Calculated properties

Compound  Space group  Method  Result
CsRbCaCl4  I4mm, no. 107  GGA-PBEsol  cell volume V (Z = 2) 468.4 Å³; volume per atom 33.46 Å³
orthorhombic lanthanum tantalate  -  DFT-LDA  cell volume V (Z = 4) 316.2 Å³
Ca2Pd4Ge3Si  P-4m2, no. 115  r²SCAN  cell volume V (10 atoms) 184.3 Å³
BeVF4  Cmcm, no. 63  r²SCAN+U  cell volume V 274.1 Å³; number of atoms in the cell 24
ScHf3TaC5  R-3m, no. 166  r²SCAN  cell volume V (hexagonal axes) 734.4 Å³; number of atoms in the cell 60
AgCN  R3m  r²SCAN+rVV10  cell volume V (hexagonal axes) 150.7 Å³; number of formula units Z 3
HfNb2Si2C5  R3m, no. 160  PET-OMat-S (machine-learned potential)  cell volume V (hexagonal axes) 396.3 Å³; number of formula units Z 3
K2TlTaSe4  I-42m, no. 121  GGA-PBEsol  cell volume V 492.0 Å³; number of atoms in the cell 16
CaAl2Si2As2  R-3m  r²SCAN  cell volume V (hexagonal axes) 466.6 Å³; number of formula units Z 3
KInI3  R-3, no. 148  GGA-PBEsol  cell volume V (hexagonal axes) 1281 Å³; number of formula units Z 6
NbV2RuN4  P3m1, no. 156  PET-MAD-S 1.6 (machine-learned potential)  cell volume V 75.58 Å³; number of atoms in the cell 8
NbTa5IrPt  Pmm2, no. 25  GGA-PBE  cell volume V (Z = 1) 138.7 Å³; volume per atom 17.34 Å³